| compound | space group | method | unit cell volume (Z = 1) [Å³] |
|---|---|---|---|
| tetragonal Ba2TiSnO6 | P4/mmm | r²SCAN | 134.3 |